First-principles data

## gallium(III) arsenide, silicon–silicon defect pair (Si(As)–Si(Ga))
r²SCAN results
lowest energy found relative to the nearest pair (charge 0, 4.7 Å apart): 0.35 eV

## 2H-tungsten disulphide, molybdenum–nitrogen defect pair (Mo(W)–N(S))
r²SCAN results
lowest energy found relative to the nearest pair (charge -1, 3.96 Å apart): -0.08 eV
lowest energy found relative to the nearest pair (charge -1, 4.6 Å apart): -0.08 eV
lowest energy found relative to the nearest pair (charge -1, 5.06 Å apart): -0.10 eV

## monoclinic gallia, nitrogen–zinc defect pair (N(O)–Zn(Ga))
r²SCAN results
lowest energy found relative to the nearest pair (charge -2, 3.64 Å apart): -0.31 eV

## aluminium nitride, germanium–silicon defect pair (Ge(Al)–Si(Al))
r²SCAN results
lowest energy found relative to the nearest pair (charge +2, 4.37 Å apart): -0.21 eV

## monoclinic HfO2 [P21/c], La on Hf's site next to Ta on Hf's site
r²SCAN results
lowest energy found relative to the nearest pair (charge 0, 4.54 Å apart): 0.21 eV